DFT results

Within r²SCAN, La2Rh3Si5 (lanthanum rhodium silicide) in Ibam is found to have an average volume per atom of 17.5 Å³ per atom.
Ba4Bi2Te in I-42d (no spin) was studied in r²SCAN, where its mass density equals 6.05 g/cm^3 and its cohesive energy equals 3.62 eV/atom.
Within PBE0@PBE, the (11-20) surface of ZnSiN2 in R3m (9.2 Å film) is found to have a computed band gap Eg of 3.18 eV.
Within r²SCAN, the Tc-Os compound TcOs in P-6m2 is found to have a mass density of 16.99 g/cm^3, a cohesive energy of 7.28 eV/atom and a density of states at the Fermi level of 0.70 per eV per atom.
rubidium arsenide in P6_3/mmc was studied in PET-OMAD-S (machine-learned potential) (remark: without LO-TO splitting), where its highest-frequency Γ mode without LO–TO splitting equals 98 cm-1.
Within rigid-ion Morse (force field), magnesium orthogermanate in Fd-3m (+2.25% (001) biaxial strain, out-of-plane dimension fixed) is found to have an energy relative to the unstrained structure of 11.60 meV atom⁻¹ and a mean in-plane normal stress in the tension-positive convention of 7.465 GPa.
Within r²SCAN, Ba2HgSi (barium mercury silicide) in Fm-3m is found to have an average volume per atom of 34.0 Å³ per atom.
Within r2SCAN+rVV10, RbScCl3 in Imma is found to have a net magnetization of 0.20 Bohr magnetons per atom.
the Ta-Rh-Zn compound TaRh2Zn in Fm-3m was studied in r²SCAN, where its mass density equals 12.87 g/cm^3, its cohesive energy equals 5.68 eV/atom and its density of states at the Fermi level equals 0.668 per eV per atom.
Within r²SCAN, RbYHg4 in P6/mmm is found to have a mass density of 9.04 g/cm^3, a decomposition energy (negative if stable) of 34 meV atom⁻¹, a cohesive energy of 1.48 eV/atom and a density of states at the Fermi level of 0.53 per eV per atom.
the K-Pt-Bi compound K2PtBi2 in P4/mbm was studied in r2SCAN+rVV10, where its formation energy equals -0.35 eV/atom.
Within a test of r2SCAN+U's magnetic order (no splitting calculated), NaFeMo2O8 in C2/c is found to have a HSE06 mean altermagnetic band splitting of 0.000 eV.